DFT results

Ge4Te3S (space group Pm-3m, #221) | MS2 | volume of the unit cell 194.2 Å³ | number of formula units Z 1
AgRhGeS4 (space group Imma) | PET-OMAD-S (machine-learned potential) | volume of the unit cell 514.3 Å³ | number of formula units Z 4